- Al2 Bi6 Ca5 (Pbam, no. 55): r2SCAN+rVV10 magnetic moment per formula unit 0.00 μB
- Cl6 Cr1 K1 Zn1 (P-31c, no. 163): r2SCAN+U+rVV10 net magnetisation 3.00 μB per formula unit
- Bi1 Co2 O6 (P-31m, no. 162): r2SCAN+U magnetic moment 1.00 μB/formula unit
- As1 Ce2 N1 (P3m1, no. 156): PBE0 (remark: another spin order may be lower) magnetic moment 2.0 μB/formula unit
- In4 La1 Ni1 (Cmcm, no. 63): r2SCAN meta-GGA net magnetic moment 0.00 μB per formula unit
- Cr11 Ru4 (P42/mnm, no. 136): r2SCAN meta-GGA magnetic moment 0.00 μB/formula unit
- Y2Bi12PtRuO24 (P1): r2SCAN meta-GGA (remark: the magnetic order is undecided) net magnetic moment 0.00 μB per formula unit
- Os2TaGa (Fm-3m): r2SCAN+rVV10 total spin moment 0.00 μB per formula unit